Computed values

C16 Zr2Ni in I4/mcm / r2SCAN, Reuss's bound at 300 K / bulk modulus B 118 GPa; vs expt.: bulk modulus 119 GPa (CuAl2 type (C16), extrapolated to 0 K)
Sr2Zn3Ga2 in C2/m / r²SCAN / bulk modulus B 43 GPa
Zr5Pb3S in P63/mcm / r²SCAN / bulk modulus B 114 GPa
Te2Se in P2/c / r²SCAN / bulk modulus B 11 GPa
Rb2CaMgSb2 in P-4m2 / PET-OMat-S (machine-learned potential) / bulk modulus B 19 GPa
KTaO3 in Cmmm / GGA-PBEsol / bulk modulus B 142 GPa; vs expt.: KTaO3 (Pm-3m): bulk modulus 230 GPa
ordered Mg0.2Cd0.8O in I4/m / r²SCAN / bulk modulus B 149 GPa
Ag2CuF6 in P21/c / r²SCAN / bulk modulus B 65 GPa